formula & symmetry & system & functional & remark & result \\
\hline
W6PCl17 & Imm2 & neutral Cl vacancy (site 3 of 8), 24-atom cell & SOGGA11 & doubtful & M_tot per cell 0.490 μB; maximum atom-resolved spin moment 0.086 μB \\
trigonal BaPb2S3 (barium lead sulfide) & P-3m1 & P_S defect (next to 3 Ba and 3 Pb), doped with 16.7% phosphorus & r²SCANh & doubtful & M_tot per cell 0.250 μB; maximum atom-resolved spin moment 0.072 μB \\
GaAl2N3 & P31m & neutral Al vacancy (site 2 of 2), 36-atom cell & HLE17 & - & M_tot per cell 3 μB; maximum atom-resolved spin moment 0.540 μB \\
monoclinic InGaAlN3 (indium gallium aluminum nitride) & Cc & Si_N defect (next to 1 Al, 2 Ga and 1 In), doped with 16.7% silicon & WC & doubtful & M_tot per cell 0.376 μB; maximum atom-resolved spin moment 0.076 μB \\
In5GaP2As4 & P3m1 & Si substituting for Ga, 1 in 4 & vdW-DF2 & doubtful: the moment doesn't fit the electron count, so bands are partly filled on this k-mesh & M_tot per cell 0.556 μB; maximum atom-resolved spin moment 0.130 μB \\
cordierite (Mg2Al4Si5O18) & - & neutral V_Al defect (site 2 of 2), 58 atoms per supercell & PBEsol & - & M_tot per cell 3 μB; maximum atom-resolved spin moment 0.654 μB \\
rhombohedral Na2YTlBr6 (sodium yttrium thallium bromide) & R3 & neutral V_Br defect (site 1 of 2), 40 atoms per supercell & MS0 & - & M_tot per cell 1 μB; maximum atom-resolved spin moment 0.145 μB \\
Sr4NiO6 & R-3c & Se substituting for O, 8.33% Se & r²SCAN+SOC & doubtful: the moment doesn't fit the electron count, so bands are partly filled on this k-mesh & M_tot per cell 0.666 μB; maximum atom-resolved spin moment 0.392 μB; maximum absolute local orbital moment 0.029 μB \\
orthorhombic HfO2 (hafnium oxide) & Pca21 & Y_Hf defect, doped with 12.5% yttrium & r²SCAN+D3(BJ) & - & M_tot per cell 1 μB; maximum atom-resolved spin moment 0.238 μB \\
orthorhombic MgZn3O4 (magnesium zinc oxide) & Cmcm & Cu_Mg defect, substitution level 1/4 & PBEsol & - & M_tot per cell 1 μB; maximum atom-resolved spin moment 0.562 μB \\
ScGaAl4N6 & P3m1 & O substituting for N (site 2 of 6), 1 in 24 & LDA & doubtful: the moment doesn't fit the electron count, so bands are partly filled on this k-mesh & M_tot per cell 0.875 μB; maximum atom-resolved spin moment 0.117 μB \\
B-Nb2O5 & C2/c & Ni_Nb defect, substitution level 1/8 & r²SCAN+rVV10 & - & M_tot per cell 1 μB; maximum atom-resolved spin moment 0.802 μB \\
cubic CoNiZnGe (cobalt nickel zinc germanide) & F-43m & neutral Ge_Co defect, 32 atoms per supercell & PBEsol & doubtful & M_tot per cell 0.000 μB \\
cubic Sc4CdZnO8 (scandium cadmium zinc oxide) & F-43m & neutral Cd_Sc defect, 28 atoms per supercell & TM & - & M_tot per cell 1 μB; maximum atom-resolved spin moment 0.144 μB \\
rhombohedral RbLi2YCl6 (rubidium lithium yttrium chloride) & R-3 & neutral Cl_i defect, 40 atoms per supercell & r2SCAN & - & M_tot per cell 1 μB; maximum atom-resolved spin moment 0.415 μB \\
tetragonal SrTa2O6 (strontium tantalum oxide) & P4/mmm & neutral Sr_i defect, 36 atoms per supercell & LDA & - & M_tot per cell 0.000 μB; maximum atom-resolved spin moment 0.000 μB \\
sillimanite (Al2SiO5) & - & As_O defect (next to 1 Si), substitution level 1/20 & PBEsol & doubtful & M_tot per cell 0.500 μB; maximum atom-resolved spin moment 0.166 μB \\
triclinic Zn6AgTi7O21 (zinc silver titanium oxide) & P1 & intermediate pair configuration & PBEsol+U & - & M_tot per cell 2 μB; maximum atom-resolved spin moment 0.625 μB \\